tetragonal Cu3ScY2(101) (space group P4/mmm, No. 123), 12.7 Å film by GGA-PBEsol → E_surf 1.59 J m⁻²
rhombohedral Ra6YAcB6O18 (space group R-3, No. 148) by PBE0 → theoretical band gap 6.32 eV